DFT results

compound, symmetry, system, functional, remark, result
GaAgGeSe4, "I-4, No. 82", electrons in the conduction band, HSE06+SOC, -, maximum PF/τ at room temperature 5.9 ×10¹⁰ W/(m K² s); maximum PF/τ at 600 K 20 ×10¹⁰ W/(m K² s); maximum PF/τ at 900 K 29 ×10¹⁰ W/(m K² s)
Rh2In3 intermetallic, "P-3m1, No. 164", -, r²SCAN, -, avg. Bader vol. (Rh) 19.7 Å³; avg. Bader vol. (In) 18.8 Å³
NiAlGe (nickel aluminum germanide), "F-43m, No. 216", -, r²SCAN, -, Ni–Al nearest-neighbor distance 2.42 Å; Ni–Ge nearest-neighbor distance 2.42 Å
F-43m CuBr(110)/I-42d ZnSiAs2(110) stack, -, -, r2SCAN+rVV10 with dielectric-dependent hybrid r2SCAN band edges, this method missed its lab check, hole barrier from CuBr into ZnSiAs2 -0.71 eV; electron barrier from ZnSiAs2 into CuBr 0.19 eV
LaTiGe3 (lanthanum titanium germanide), "P6_3/mmc, No. 194", -, r2SCAN+SOC, "The undoped crystal's own electrons and holes change the coefficient by 10 μV/K or more up to 10²¹ per cm³ at 300 K, up to 10²¹ at 600 K and up to 10²¹ at 900 K, and the second set's often at heavier doping and lower temperature too. Those values, of which some even have their sign reversed, hang on the overlap, and on giving electrons and holes the same relaxation time. HSE06 gives these bands no gap", intrinsic Seebeck coefficient at room temperature with DOS scattering 3 uV/K; intrinsic Seebeck coefficient at 600 K with DOS scattering 16 uV/K; intrinsic Seebeck coefficient at 900 K with DOS scattering 28 uV/K
KRb3Sr4Bi3As, I4mm, -, HSE, -, ΔE_f -0.8 eV/atom
Hf2MoSn, P4/mmm, -, r²SCAN, -, "bare plasma frequency ω_pl 3.77 eV; √⟨v_F²⟩ 5.28 ×10⁵ m/s; λ × ρ_0 19.8 ×10⁻¹⁶ Ω m²; ħω_p,min 3.57 eV; largest principal plasma frequency 4.15 eV; product of bulk resistivity and mean free path (ρ_0λ) along the optimal axis 16.6 ×10⁻¹⁶ Ω m²"
Cu4BP, P4/mmm, -, GGA-PBEsol, -, product of resistivity and electron mean free path in the ab plane 6.555 10⁻¹⁶ Ω m²; ρλ figure of merit for c-axis transport 7.782 10⁻¹⁶ Ω m²; ν_H 0.324; v_L (polycrystal) 5.904 km/s; aggregate shear-wave velocity V_S 3.014 km/s; θ_D from elastic constants 442.7 K
PbPuV2O8 (lead plutonium vanadium oxide), "C2/m, No. 12", -, r²SCAN, -, computed minimum vertical gap between the valence and conduction bands 1.19 eV; computed band gap including spin-orbit coupling 1.18 eV
Ba3In3Sn8 intermetallic, "Immm, No. 71", -, r²SCAN, -, Ba 5p electron count per atom (filled states) 6.0; occupied Ba 5p band center relative to the Fermi level -14.38 eV; In 5s electron count per atom (filled states) 1.4; occupied In 5s band center relative to the Fermi level -4.72 eV; In 5p electron count per atom (filled states) 1.9; occupied In 5p band center relative to the Fermi level -3.29 eV
SrAgF4 (strontium silver fluoride), "I4_1/a, No. 88", -, r²SCAN, -, stiffness matrix element C11 127 GPa; stiffness matrix element C12 92.3 GPa; stiffness matrix element C13 31.2 GPa; stiffness matrix element C33 41.4 GPa; stiffness matrix element C44 14.1 GPa; stiffness matrix element C66 42.0 GPa
HfPt6In intermetallic, "P4/mmm, No. 123", -, r²SCAN, "metallic, and in good metals electrons carry most of the heat", "ratio of bulk modulus to shear modulus 2.72; longitudinal wave speed c_L 4.27 km/s; transverse elastic wave velocity v_t 2.12 km/s; mean sound speed 2.38 km/s; Debye temperature θ_D 280 K; κ_ph,min 0.74 W/m-K"
MnPt2Zn8 intermetallic, "Immm, No. 71", -, r²SCAN, -, V_zz(Mn) 2.40 ×10²¹ V/m²; η of the EFG at Mn 0.87; magnitude of C_Q(Mn) 19.2 MHz; max. NQR freq. (Mn) 5.18 MHz
CuAgSn intermetallic, "P4/nmm, No. 129", -, BEEF-vdW, -, frequency of the lowest Γ-point optical mode (negative values denote imaginary frequencies) 50.69 1/cm
GeSb4S8, "F-43m, No. 216", -, r²SCAN, -, ΔE_f -0.3 eV/atom
1L-BiBrTe/1L-In2Se3-tet, -, -, r2SCAN+rVV10, -, binding energy between the layers 11.74 meV/Å²; van der Waals gap 3.597 Å
Mn2PtS6 (manganese platinum sulfide), "C2/m, No. 12", -, r2SCAN+rVV10 shifted to the HSE06 gap, -, refractive index in the long-wavelength limit 3.64; electronic part of the relative permittivity (ε_el) 13.3; optical constant n at 589 nm 4.17; long-wavelength birefringence 0.767; optical birefringence at 589 nm 1.486; optical absorption edge at 1 μm⁻¹ (direct transitions only) 1.41 eV
C10H9AgF3N3O3S, "P-1, No. 2", -, r2SCAN+rVV10, -, energy above hull (E_hull) 324 meV per atom; cohesive energy of the solid 4.73 eV/atom; theoretical density 2.13 g/cm^3
LaMgAuP2 (lanthanum magnesium gold phosphide), "P3m1, No. 156", -, r²SCAN, -, V_zz(La) 1.40 ×10²¹ V/m²; η of the EFG at La 0.00; magnitude of C_Q(La) 6.96 MHz; max. NQR freq. (La) 1.49 MHz; V_zz(Mg) -0.41 ×10²¹ V/m²; η of the EFG at Mg 0.00
Fr2MnBr5 (francium manganese bromide), "I4mm, No. 107", -, r2SCAN+U+rVV10, -, T_C 64 K; mean-field estimate of the ordering temperature 83 K; θ_CW 83 K; total magnon bandwidth W_mag 21 meV; spin-wave stiffness constant D 98 meV Å²; exchange stiffness 0.50 pJ/m
YScWO6 (yttrium scandium tungsten oxide), "P-31c, No. 163", electrons in the conduction band, HSE06+SOC, -, absolute Seebeck coefficient S(T = 600 K) at doping level N = 1e+18 cm⁻³ -784 uV/K; absolute Seebeck coefficient S(T = 600 K) at doping level N = 1e+19 cm⁻³ -586 uV/K; absolute Seebeck coefficient S(T = 600 K) at doping level N = 1e+20 cm⁻³ -388 uV/K; absolute Seebeck coefficient S(T = 600 K) at doping level N = 1e+21 cm⁻³ -195 uV/K
CaLaSe2, R-3m, -, HSE12s+SOC, -, computed E_gap 0.0 eV
L10 IrV, "P4/mmm, No. 123", shear strain of +3.6% between the [110] and [001] directions, MACE-MPA-0 (machine-learned potential), -, frequency of the lowest Γ-point optical mode (negative values denote imaginary frequencies) 102.2 1/cm
CaMn3O4, Pm-3m, -, r2SCAN+U, -, ΔE_f -2.3 eV/atom